Within DFT (PBE), Li2SO [P63mc] is found to have a unit cell volume of 101.3 Å³, a number of formula units Z of 2 and a volume per atom of 12.66 Å³.

Within r2SCAN+U, tetragonal Li₂YbVF₈ [No. 82] is found to have a unit cell volume of 253.9 Å³ and a number of formula units Z of 2.

Within r2SCAN+rVV10, tetragonal Cs₄InAsCl₁₂ [No. 123] is found to have a unit cell volume (18 atoms) of 530.8 Å³ and a volume per atom of 29.49 Å³.

monoclinic YCu₁₁Al [No. 12] was studied in DFT (r2SCAN), where its unit cell volume (Z = 2) equals 341.4 Å³.